Simulation summary

Task: estimate the HSE06 result for Mg2CuGaSe4 (C2).
Answer: E − E(I-42m ordering) -0.891 meV/atom

Task: estimate the rMS-RPBEl result for CdHg3S4 (Pc) (remark: doubtful: it includes the strain energy of another functional's geometry).
Answer: E − E(I-42m ordering) -0.351 meV/atom